DFT results

hybrid DFT (HSE06) gives Fr$_{2}$NaYCl$_{6}$ (No. 225) a computed electronic band gap of 6.53 eV.
HSE06+D3 predicts that C$_{12}$H$_{12}$N$_{2}$S$_{2}$ (No. 2) (at 3 GPa) has a computed electronic band gap of 3.18 eV.
DFT (r2SCAN) predicts that Sn3Cu2AgS8 (R-3m) (on the lattice of Ti3Cu2AgS8) has a computed electronic band gap of 0.00 eV.
r2SCAN+rVV10 predicts that Cs$_{4}$La$_{3}$ErS$_{8}$ (No. 166) (remark: 4f levels left out) has a computed electronic band gap of 2.63 eV.
hybrid DFT (HSE06) predicts that BaV6O11 (Cmcm) has a computed electronic band gap of 1.42 eV.
GW (G0W0@r2SCAN) gives InAlPSb (No. 25) a computed electronic band gap of 1.02 eV.
HSEsol+SOC gives Ga$_{3}$Al$_{4}$P$_{6}$Bi (No. 160) a computed electronic band gap of 0.00 eV.
DFT (r2SCAN) predicts that YbB2 (P6/mmm) has a computed electronic band gap of 0.00 eV.
hybrid DFT (HSE06) predicts that Rb$_{3}$ReH$_{8}$ (No. 121) has a computed electronic band gap of 3.24 eV.
hybrid DFT (HSE06) predicts that LiCaPaF$_{8}$ (No. 82) has a computed electronic band gap of 6.50 eV.
r2SCAN+rVV10 predicts that CsPbVSe4 (P212121) has a computed electronic band gap of 1.48 eV.
an optimally tuned hybrid with spin-orbit coupling gives K3BiSe3 (P213) a computed electronic band gap of 3.15 eV.
r2SCAN+rVV10 predicts that BaAg$_{2}$CrSe$_{4}$ (No. 23) has a computed electronic band gap of 0.00 eV.
hybrid DFT (HSE06) gives Na2Si6O13 (P21) a computed electronic band gap of 6.73 eV.
DFT (r2SCAN) predicts that CaTeO3 (P21) has a computed electronic band gap of 3.59 eV.
hybrid DFT (HSE06) predicts that Sc$_{2}$(TeO$_{3}$)$_{3}$ (No. 176) has a computed electronic band gap of 5.20 eV.
hybrid DFT (HSE06) predicts that Ag2VO2(AsO4) (P-1) has a computed electronic band gap of 2.91 eV.
DFT (r2SCAN) predicts that ErCo5P3 (Pnma) (remark: 4f levels left out) has a computed electronic band gap of 0.00 eV.
hybrid DFT (HSE06) predicts that FrRb$_{5}$Zn$_{2}$O$_{5}$ (No. 8) has a computed electronic band gap of 2.85 eV.
v2-sregTM gives LiK$_{2}$AgO$_{2}$ (No. 139) a computed electronic band gap of 1.72 eV.
v2-sregTM predicts that BaMgCu$_{2}$P$_{2}$ (No. 164) (+3% biaxial strain in the (10-10) plane, other dimensions held) has a computed electronic band gap of 0.00 eV.
DD-RSH-CAM+SOC gives Ga$_{2}$Al$_{2}$PSb$_{2}$As (No. 5) a computed electronic band gap of 1.37 eV.
HISS gives Pd$_{3}$In (No. 221) a computed electronic band gap of 0.00 eV.
DFT (PBEsol) gives Ba$_{3}$Ti$_{2}$S$_{7}$ (No. 139) (at 0.5 GPa) a computed electronic band gap of 0.00 eV.